Within r²SCAN, N2TaTi in R-3m, rhombohedral is found to have a cell volume (hexagonal axes, 12 atoms) of 120.9 Å³ and a volume per atom of 10.08 Å³.

Within r²SCAN, Si2V in F222, orthorhombic is found to have a unit cell volume (Z = 20) of 749.4 Å³.

KMnCl4 in P21/c was studied in r2SCAN+U+rVV10, where its unit-cell volume (12 atoms) equals 316.9 Å³.

Within PBEsol, F6FeGaIn in C2, monoclinic is found to have a unit cell volume (Z = 2) of 289.5 Å³.

Within HSEsol, Al3Rh4Ti in P4/mmm, tetragonal is found to have a cell volume (8 atoms) of 105.7 Å³.

Within r²SCAN, OPb2Sb2Sr2 in I4mm, tetragonal is found to have a cell volume (Z = 2) of 408.4 Å³.

CuNi3Pt in C2/m, monoclinic was studied in r²SCAN, where its volume of the conventional unit cell (20 atoms) equals 237.6 Å³ and its volume per atom equals 11.88 Å³.

3R-Cl2Zr was studied in r²SCAN, where its unit-cell volume (hexagonal axes, Z = 3) equals 204.9 Å³.

Within PBEsol, CdHgSe4Zn2 in R3m, rhombohedral is found to have a unit cell volume (hexagonal axes) of 607.9 Å³ and a number of atoms in the cell of 24.

HfO4Zr in Pc, monoclinic was studied in PET-MAD-S 1.6 (machine-learned potential), where its cell volume V equals 135.1 Å³ and its number of atoms in the cell equals 12.

O9Rb8Rh2 in P-1, triclinic was studied in r²SCAN, where its unit cell volume equals 430.0 Å³ and its number of atoms in the cell equals 19.

B4CrFeNb4 in P4/m, tetragonal was studied in r²SCAN, where its volume of the unit cell equals 114.2 Å³ and its number of atoms in the cell equals 10.

Within PBEsol, Cu2Sb in P4/nmm, tetragonal is found to have a unit cell volume of 94.56 Å³ and a number of formula units Z of 2.

Within r2SCAN+U, Bi5Fe2O12 in C2/m, monoclinic is found to have a unit cell volume of 517.6 Å³ and a number of atoms in the cell of 38.

Within r²SCAN, BeCoIrTi in F-43m, cubic is found to have a cell volume of 191.4 Å³, a number of formula units Z of 4 and a volume per atom of 11.96 Å³.

Within HSE06, CSn5 in I-4m2, tetragonal is found to have a cell volume V (12 atoms) of 333.9 Å³.